1. Pm-3m BaNbO3(100) on I41/amd ZrSiO4(110): r2SCAN+rVV10 with HSE06 band edges (remark: this method failed a lab check: a barrier's change between two metals on one substrate) electron injection barrier 1.26 eV, hole injection barrier 5.23 eV